Computed values

Formula  Symmetry  Functional  Volume of the unit cell [Å³]  Number of atoms in the cell  Volume per atom [Å³]
monoclinic NdFe2Ni6Ge3  C2/c, monoclinic  GGA-PBE  644.6  48  13.43